Computed values

Al2BP3 (P3m1) (+1% uniaxial strain along [0001]) was studied in DFT-PBEsol, where its lowest zone-center optical phonon frequency (negative if imaginary) equals 90.07 cm⁻¹, its mean κ_lat (T = 300 K) equals 30.78 W/(m K), its κ_lat ⊥ c at room temperature equals 31.00 W/(m K), its c-axis lattice thermal conductivity at room temperature equals 30.33 W/(m K) and its mean κ_lat of the monoisotopic crystal at room temperature equals 30.90 W/(m K).

Ba4Zn3HgAs4 (P1) (on the lattice of Ca4Zn3HgAs4) was studied in MACE-MPA-0 (machine-learned potential), where its lowest zone-center optical phonon frequency (negative if imaginary) equals 41.89 cm⁻¹.

PbSi3CGe3 (Pmm2, No. 25) was studied in GFN1-xTB (tight binding), where its lowest zone-center optical phonon frequency (negative if imaginary) equals 53.96 cm⁻¹.

Within DFT-PBEsol, CdHg4S3Te2 (R3m, No. 160) is found to have a lowest zone-center optical phonon frequency (negative if imaginary) of 16.57 cm⁻¹.

Within PET-OMat-S (machine-learned potential), K3VSe4 (I-43m) is found to have a lowest zone-center optical phonon frequency (negative if imaginary) of 51.87 cm⁻¹.

Li5AgH4At2 (C222, No. 21) was studied in DFT-PBEsol, where its lowest zone-center optical phonon frequency (negative if imaginary) equals -87.54 cm⁻¹, its one-third of the trace of the high-frequency dielectric tensor equals 6.148 and its directionally averaged long-wavelength refractive index equals 2.479.

SnGe3O4 (P1) (+2.25% biaxial strain in the (001) plane, other dimensions held) was studied in r²SCAN+rVV10, where its lowest zone-center optical phonon frequency (negative if imaginary) equals 92.73 cm⁻¹.

Within GFN1-xTB (tight binding), In3Al2P3As2 (Imm2, No. 44) is found to have a lowest zone-center optical phonon frequency (negative if imaginary) of 24.64 cm⁻¹.

Within DFT-HSE06, MgZnO2 (I41/amd, No. 141) is found to have a lowest zone-center optical phonon frequency (negative if imaginary) of 166.1 cm⁻¹.

Within PET-MAD-S 1.6 (machine-learned potential), GaAlPSb (Pmm2, No. 25) is found to have a lowest zone-center optical phonon frequency (negative if imaginary) of 80.14 cm⁻¹, a mean κ_lat (T = 300 K) of 27.78 W/(m K) and a mean κ_lat of the monoisotopic crystal at room temperature of 28.55 W/(m K).

Within r²SCAN+rVV10, BiBr3 (C2/m, No. 12) (+1% biaxial (001) strain at constant perpendicular cell length) is found to have a lowest zone-center optical phonon frequency (negative if imaginary) of 33.19 cm⁻¹.

NiCo2Al3 (P4/mmm, No. 123) was studied in DFT-r2SCAN, where its lowest zone-center optical phonon frequency (negative if imaginary) equals 167.5 cm⁻¹.

chalcopyrite MgSiAs2 (I-42d, No. 122) was studied in DFT-r2SCAN, where its lowest zone-center optical phonon frequency (negative if imaginary) equals 85.85 cm⁻¹.

Heusler MgNi2Sb was studied in PET-MAD-S 1.6 (machine-learned potential), where its lowest zone-center optical phonon frequency (negative if imaginary) equals 79.46 cm⁻¹.

Within DFT-HSE06, Ba2FeAuN (P4/mmm) is found to have a lowest zone-center optical phonon frequency (negative if imaginary) of 43.37 cm⁻¹.

Within DFT-PBEsol, Mg4AuTl (I422, No. 97) is found to have a lowest zone-center optical phonon frequency (negative if imaginary) of 49.23 cm⁻¹.

Within DFT-r2SCAN, Ti2Ru3Al (P4/mmm, No. 123) (+2.4% (001) biaxial strain) is found to have a lowest zone-center optical phonon frequency (negative if imaginary) of 107.1 cm⁻¹.

Within SevenNet-0 (machine-learned potential), SnSi7 (P-4m2, No. 115) (lattice fixed to that of GeSi7) is found to have a lowest zone-center optical phonon frequency (negative if imaginary) of 93.44 cm⁻¹.

Within DFT-r2SCAN, Sc3InAlN5 (Imm2, No. 44) is found to have a lowest zone-center optical phonon frequency (negative if imaginary) of -147.4 cm⁻¹.

In experiments on unstrained MgO (Fm-3m), the refractive index is 1.7 (at 2200 nm, 298 K). In experiments on unstrained MgO (NaCl type, Fm-3m), the electronic permittivity is 2.95 (infrared reflectivity oscillator fit). Within DFT-PBEsol, MgO (P3m1, No. 156) ([1-100], [11-20] shear strain component = +3.6%) is found to have a lowest zone-center optical phonon frequency (negative if imaginary) of 79.56 cm⁻¹, a one-third of the trace of the high-frequency dielectric tensor of 3.083 and a directionally averaged long-wavelength refractive index of 1.756.

Ta2TiWC3 (R3m, No. 160) was studied in PET-OMat-S (machine-learned potential), where its lowest zone-center optical phonon frequency (negative if imaginary) equals 44.38 cm⁻¹.

Within SevenNet-l3i5 (machine-learned potential), Ba3Zn2Sn4 (C2/m, No. 12) is found to have a lowest zone-center optical phonon frequency (negative if imaginary) of 18.75 cm⁻¹.

Hg3SeTe2 (I-4m2, No. 119) (-1.5% uniaxial strain parallel to [100]) was studied in DFT-PBEsol, where its lowest zone-center optical phonon frequency (negative if imaginary) equals 17.37 cm⁻¹.

MgCd3Te4 (R3m, No. 160) was studied in DFT-r2SCAN, where its lowest zone-center optical phonon frequency (negative if imaginary) equals 24.33 cm⁻¹, its one-third of the trace of the high-frequency dielectric tensor equals 6.757 and its directionally averaged long-wavelength refractive index equals 2.599.